| formula | space group | theory | result |
|---|---|---|---|
| ordered KHg0.5Cd0.5F3 | P21/c, no. 14 | r²SCAN | F 2p PDOS per atom integrated over occupied states 5.8; occupied F 2p band center relative to the valence band maximum -2.29 eV |
| TaFeAs | Pnma, no. 62 | r²SCAN | Ta 5d PDOS per atom integrated over occupied states 4.2; centre of gravity of the occupied Ta 5d states with respect to the Fermi energy -3.31 eV; Fe 3d PDOS per atom integrated over occupied states 7.0; centre of gravity of the occupied Fe 3d states with respect to the Fermi energy -2.18 eV; As 4s PDOS per atom integrated over occupied states 1.4; centre of gravity of the occupied As 4s states with respect to the Fermi energy -13.37 eV |
| Sr2Pt2Bi3 | C2/m | r2SCAN+rVV10 | Pt 5d PDOS per atom integrated over occupied states 9.2; centre of gravity of the occupied Pt 5d states with respect to the Fermi energy -2.94 eV; Bi 6s PDOS per atom integrated over occupied states 1.9; centre of gravity of the occupied Bi 6s states with respect to the Fermi energy -11.06 eV; Bi 6p PDOS per atom integrated over occupied states 3.6; centre of gravity of the occupied Bi 6p states with respect to the Fermi energy -3.12 eV |
| Sc5AgAl4 | P4/mmm | r²SCAN | Sc 3d PDOS per atom integrated over occupied states 1.9; centre of gravity of the occupied Sc 3d states with respect to the Fermi energy -1.87 eV; Ag 4d PDOS per atom integrated over occupied states 9.7; centre of gravity of the occupied Ag 4d states with respect to the Fermi energy -5.33 eV; Al 3p PDOS per atom integrated over occupied states 2.4; centre of gravity of the occupied Al 3p states with respect to the Fermi energy -2.70 eV |
| Lu3Ir2Ge3 | Cmcm, no. 63 | r²SCAN | Ge 4s PDOS per atom integrated over occupied states 1.3; centre of gravity of the occupied Ge 4s states with respect to the Fermi energy -9.28 eV; Ge 4p PDOS per atom integrated over occupied states 3.0; centre of gravity of the occupied Ge 4p states with respect to the Fermi energy -3.47 eV |
| LaCu5Ag | Pnma | r²SCAN | Ag 4d PDOS per atom integrated over occupied states 9.8; centre of gravity of the occupied Ag 4d states with respect to the Fermi energy -5.03 eV |
| CsHfCl14 | P1 | r2SCAN+rVV10 | Cs 5p PDOS per atom integrated over occupied states 6.0; occupied Cs 5p band center relative to the valence band maximum -6.21 eV; Hf 5d PDOS per atom integrated over occupied states 2.4; Cl 3p PDOS per atom integrated over occupied states 5.1; occupied Cl 3p band center relative to the valence band maximum -2.04 eV |
| La5AgPb3 | P63/mcm, no. 193 | r²SCAN | La 5d PDOS per atom integrated over occupied states 2.1; centre of gravity of the occupied La 5d states with respect to the Fermi energy -1.45 eV; La 4f PDOS per atom integrated over occupied states 0.1; centre of gravity of the occupied La 4f states with respect to the Fermi energy -1.06 eV; Ag 4d PDOS per atom integrated over occupied states 9.8; centre of gravity of the occupied Ag 4d states with respect to the Fermi energy -5.11 eV |
| NiFeGaO4 | P4122, no. 91 | r2SCAN+U | Ni 3d PDOS per atom integrated over occupied states 8.2; occupied Ni 3d band center relative to the valence band maximum -2.55 eV; Fe 3d PDOS per atom integrated over occupied states 5.6; occupied Fe 3d band center relative to the valence band maximum -6.02 eV; Ga 4s PDOS per atom integrated over occupied states 0.5; occupied Ga 4s band center relative to the valence band maximum -6.36 eV |
| LiHF | Fmmm, no. 69 | r2SCAN+rVV10 | H 1s PDOS per atom integrated over occupied states 1.0; occupied H 1s band center relative to the valence band maximum -3.25 eV; F 2p PDOS per atom integrated over occupied states 5.8; occupied F 2p band center relative to the valence band maximum -1.02 eV |
| MnSnO4 | I41md, no. 109 | r2SCAN+U | O 2p PDOS per atom integrated over occupied states 5.0; occupied O 2p band center relative to the valence band maximum -2.87 eV |
| PuCoAl | Amm2 | r²SCAN | Al 3p PDOS per atom integrated over occupied states 1.9; centre of gravity of the occupied Al 3p states with respect to the Fermi energy -2.70 eV |
| Tl4TeBrF | P21/m, no. 11 | r2SCAN+rVV10 | Tl 6s PDOS per atom integrated over occupied states 1.8; occupied Tl 6s band center relative to the valence band maximum -4.82 eV; Tl 6p PDOS per atom integrated over occupied states 0.9; occupied Tl 6p band center relative to the valence band maximum -3.66 eV; Te 5s PDOS per atom integrated over occupied states 1.7; occupied Te 5s band center relative to the valence band maximum -10.29 eV |
| BaTa2As2 | I4/mmm, no. 139 | r²SCAN | Ba 5p PDOS per atom integrated over occupied states 6.0; centre of gravity of the occupied Ba 5p states with respect to the Fermi energy -13.95 eV; Ta 5d PDOS per atom integrated over occupied states 4.1; centre of gravity of the occupied Ta 5d states with respect to the Fermi energy -2.21 eV; As 4s PDOS per atom integrated over occupied states 1.6; centre of gravity of the occupied As 4s states with respect to the Fermi energy -11.33 eV |
| TiGaAl | I41/amd | r²SCAN | Al 3p PDOS per atom integrated over occupied states 2.2; centre of gravity of the occupied Al 3p states with respect to the Fermi energy -3.54 eV |
| BaRuAl4 | Pmma, no. 51 | r²SCAN | Ba 5p PDOS per atom integrated over occupied states 5.9; centre of gravity of the occupied Ba 5p states with respect to the Fermi energy -13.58 eV; Ru 4d PDOS per atom integrated over occupied states 7.8; centre of gravity of the occupied Ru 4d states with respect to the Fermi energy -2.42 eV; Al 3p PDOS per atom integrated over occupied states 2.2; centre of gravity of the occupied Al 3p states with respect to the Fermi energy -2.98 eV |
| C7H6BFO3 | P-1 | r2SCAN+rVV10 | O 2p PDOS per atom integrated over occupied states 4.8; occupied O 2p band center relative to the valence band maximum -3.53 eV; F 2p PDOS per atom integrated over occupied states 5.3; occupied F 2p band center relative to the valence band maximum -5.49 eV |
| CaZnGe2O6 | C2/c, no. 15 | r²SCAN | Zn 3d PDOS per atom integrated over occupied states 9.9; occupied Zn 3d band center relative to the valence band maximum -3.88 eV; Ge 4s PDOS per atom integrated over occupied states 0.5; occupied Ge 4s band center relative to the valence band maximum -7.06 eV; Ge 4p PDOS per atom integrated over occupied states 1.0; occupied Ge 4p band center relative to the valence band maximum -3.74 eV |
| ordered PbZr0.5Ti0.5O3 | R3, no. 146 | r²SCAN | Ti 3d PDOS per atom integrated over occupied states 2.0; occupied Ti 3d band center relative to the valence band maximum -3.24 eV; O 2p PDOS per atom integrated over occupied states 4.9; occupied O 2p band center relative to the valence band maximum -2.38 eV |
| Ba2AuZn3Sn4 | P-4m2, no. 115 | r²SCAN | Ba 5p PDOS per atom integrated over occupied states 6.0; centre of gravity of the occupied Ba 5p states with respect to the Fermi energy -13.77 eV; Au 5d PDOS per atom integrated over occupied states 9.7; centre of gravity of the occupied Au 5d states with respect to the Fermi energy -4.71 eV; Zn 3d PDOS per atom integrated over occupied states 10; centre of gravity of the occupied Zn 3d states with respect to the Fermi energy -7.57 eV |
| Cs3PbCe3Te8 | R-3m | r2SCAN+rVV10 | Ce 4f PDOS per atom integrated over occupied states 1.1; centre of gravity of the occupied Ce 4f states with respect to the Fermi energy -0.57 eV; Te 5s PDOS per atom integrated over occupied states 1.7; centre of gravity of the occupied Te 5s states with respect to the Fermi energy -10.15 eV; Te 5p PDOS per atom integrated over occupied states 4.6; centre of gravity of the occupied Te 5p states with respect to the Fermi energy -1.59 eV |
| Tl3USn2Se6 | C2/m | r2SCAN+rVV10 | Sn 5s PDOS per atom integrated over occupied states 1.9; occupied Sn 5s band center relative to the valence band maximum -5.28 eV; Sn 5p PDOS per atom integrated over occupied states 1.6; Se 4p PDOS per atom integrated over occupied states 4.4; occupied Se 4p band center relative to the valence band maximum -2.36 eV |
| ordered Ba0.5Ca0.5CuGa | P-3m1, no. 164 | r²SCAN | Ga 4p PDOS per atom integrated over occupied states 2.9; centre of gravity of the occupied Ga 4p states with respect to the Fermi energy -1.72 eV |
| BiCu2O4 | I41/a | r²SCAN | O 2p PDOS per atom integrated over occupied states 5.0; occupied O 2p band center relative to the valence band maximum -3.76 eV |
| K2CaHgSb2 | Ibam, no. 72 | r2SCAN+rVV10 | K 3p PDOS per atom integrated over occupied states 6.0; occupied K 3p band center relative to the valence band maximum -14.49 eV; Hg 5d PDOS per atom integrated over occupied states 10; occupied Hg 5d band center relative to the valence band maximum -6.66 eV; Sb 5s PDOS per atom integrated over occupied states 1.8; occupied Sb 5s band center relative to the valence band maximum -8.27 eV |
| BaLaPuO6 | P-31c | r2SCAN+U | Ba 5p PDOS per atom integrated over occupied states 5.9; occupied Ba 5p band center relative to the valence band maximum -10.40 eV; La 5d PDOS per atom integrated over occupied states 1.1; occupied La 5d band center relative to the valence band maximum -2.13 eV; La 4f PDOS per atom integrated over occupied states 0.2; occupied La 4f band center relative to the valence band maximum -1.18 eV |
| La3Ni3Sn | P63/m, no. 176 | r²SCAN | La 5d PDOS per atom integrated over occupied states 2.2; centre of gravity of the occupied La 5d states with respect to the Fermi energy -1.76 eV; La 4f PDOS per atom integrated over occupied states 0.2; centre of gravity of the occupied La 4f states with respect to the Fermi energy -1.35 eV; Ni 3d PDOS per atom integrated over occupied states 8.8; centre of gravity of the occupied Ni 3d states with respect to the Fermi energy -1.87 eV |
| C14H15FO3S | P-1, no. 2 | r2SCAN+rVV10 | C 2p PDOS per atom integrated over occupied states 2.7; occupied C 2p band center relative to the valence band maximum -5.03 eV; H 1s PDOS per atom integrated over occupied states 0.6; occupied H 1s band center relative to the valence band maximum -5.14 eV; O 2p PDOS per atom integrated over occupied states 4.4; occupied O 2p band center relative to the valence band maximum -5.14 eV |
| C6H6ClN | Pnma | r2SCAN+rVV10 | C 2p PDOS per atom integrated over occupied states 2.8; occupied C 2p band center relative to the valence band maximum -5.38 eV; H 1s PDOS per atom integrated over occupied states 0.6; occupied H 1s band center relative to the valence band maximum -6.84 eV; N 2p PDOS per atom integrated over occupied states 4.1; occupied N 2p band center relative to the valence band maximum -5.76 eV |
| C12H8Br2CoN4 | Pnnm, no. 58 | r2SCAN+rVV10 | Co 3d PDOS per atom integrated over occupied states 7.3; occupied Co 3d band center relative to the valence band maximum -2.12 eV; C 2p PDOS per atom integrated over occupied states 2.5; occupied C 2p band center relative to the valence band maximum -5.54 eV; N 2p PDOS per atom integrated over occupied states 3.4; occupied N 2p band center relative to the valence band maximum -4.45 eV |
| La2Pd3As | Fmmm, no. 69 | r²SCAN | As 4s PDOS per atom integrated over occupied states 1.5; centre of gravity of the occupied As 4s states with respect to the Fermi energy -11.24 eV; As 4p PDOS per atom integrated over occupied states 3.7; centre of gravity of the occupied As 4p states with respect to the Fermi energy -3.12 eV |
| Y6NiRh5 | Cmmm | r²SCAN | Y 4d PDOS per atom integrated over occupied states 2.0; centre of gravity of the occupied Y 4d states with respect to the Fermi energy -2.49 eV; Ni 3d PDOS per atom integrated over occupied states 8.9; centre of gravity of the occupied Ni 3d states with respect to the Fermi energy -1.71 eV; Rh 4d PDOS per atom integrated over occupied states 8.4; centre of gravity of the occupied Rh 4d states with respect to the Fermi energy -2.49 eV |